DFT results

HSEsol predicts that HgIn3Ge3TaO14 (space group R-3m) has a formation energy of -1.78 eV per atom.

GAM predicts that AlNi2Zr2Sb (space group I-42d) has a formation energy of -0.27 eV per atom.

revTPSS predicts that CoLaGe3 (space group I4mm) has a formation energy of -0.70 eV per atom.

DFT (r2SCAN) predicts that OsGeSi (space group Cmce) has a formation energy of -0.20 eV per atom.

hybrid DFT (HSE06) predicts that TaMo2TiSi4 (space group Pmm2) has a formation energy of -0.34 eV per atom.

DFT (r2SCAN) predicts that Mg5Pd6Pt (space group Immm) has a formation energy of -0.67 eV per atom.

DFT (r2SCAN) gives SnHfSr2Se6 (space group P4mm) a formation energy of -1.27 eV per atom.

r2SCAN+rVV10 predicts that K5AuC4N4 (space group R3m) has a formation energy of -0.34 eV per atom.

r2SCAN+D3(BJ)+SOC predicts that Ga2Al3PBi4 (space group R3m) has a formation energy of -0.02 eV per atom.

hybrid DFT (HSE06) gives Cd4MgS4Se (space group R3m) a formation energy of -0.93 eV per atom.

DFT (r2SCAN) gives AlCd2AgS4 (space group I-42m) a formation energy of -0.88 eV per atom.

r2SCAN+rVV10 gives LaCF (space group C2/m) a formation energy of -2.24 eV per atom.